Computed values

Formula & Space group & Theory & Result \\
\hline
AgLaBaTe3 & Cmcm & r2SCAN+rVV10 & electron mass parallel to the a-axis 0.41 m_e; electron effective mass along b 0.99 m_e; m_e* along c 1.0 m_e \\
ZrPaN3 & C2/m & r2SCAN & m_e* at 6° from the ab-plane normal 0.73 m_e; electron effective mass along b 1.0 m_e; electron effective mass along a direction 6° from [100] 1.3 m_e \\
Zr4AmGd3O14 & R-3m & r2SCAN & in-plane (ab) electron effective mass 9.0 m_e; m_e* along c 42 m_e \\
NpSc2K2Se6 & C2/m & r2SCAN+rVV10 & electron effective mass along b 1.9 m_e; electron mass parallel to the a-axis 4.0 m_e \\
MnSrBaSe3 & Pnma & r2SCAN+rVV10 & electron effective mass along b 0.49 m_e; electron mass parallel to the a-axis 0.69 m_e; m_e* along c 0.87 m_e \\
silver dinitrate (Ag(NO3)2) & C2/c & r2SCAN+rVV10 & electron effective mass along b 1.1 m_e; effective mass of electrons at an angle of 8° to the crystallographic c axis 1.4 m_e; effective mass of electrons at an angle of 8° to the normal of the (100) plane 7.2 m_e \\
Gd2CoZnAs2O2 & P-4m2 & r2SCAN & in-plane (ab) electron effective mass 0.83 m_e; m_e* along c 1.2 m_e \\
C10H10Cl2N2OS & P-1 & r2SCAN+rVV10 & m_e* along [1−10] 4.8 m_e; m_e* (29° from [110]) 8.2 m_e; m_e* at 9° from the ab-plane normal 19 m_e \\
potassium aurate(III) (KAuO2) & Pmmm & r2SCAN & electron mass parallel to the a-axis 0.53 m_e; m_e* along c 0.75 m_e; electron effective mass along b 3.4 m_e \\
Na4Au2BiP & Amm2 & r2SCAN & electron mass parallel to the a-axis 0.081 m_e; electron effective mass along b 0.51 m_e; m_e* along c 0.64 m_e \\
TiMnCa2O6 & I4/m & r2SCAN+U & in-plane (ab) electron effective mass 0.35 m_e \\
ZnMgSe2 & P-4m2 & r2SCAN+rVV10 & in-plane (ab) electron effective mass 0.17 m_e; m_e* along c 0.19 m_e \\
SnNiMgO4 & Imma & r2SCAN+U & electron effective mass along b 0.32 m_e; m_e* along c 0.33 m_e; electron mass parallel to the a-axis 0.36 m_e \\
Ca6As2PI3 & C2/m & r2SCAN+rVV10 & electron mass parallel to the a-axis 0.44 m_e; electron effective mass along b 0.44 m_e; effective mass of electrons along the ab-plane normal 0.49 m_e \\
magnesium ferrite (MgFe2O4) & C2/m & r2SCAN+U & effective mass of electrons at an angle of 5° to the crystallographic c axis 5.8 m_e; effective mass of electrons at an angle of 5° to the normal of the (100) plane 22 m_e; electron effective mass along b 43 m_e \\
C10H17N5O5 & P21 & r2SCAN+rVV10 & electron effective mass along b 3.3 m_e; effective mass of electrons at an angle of 2° to the crystallographic c axis 19 m_e \\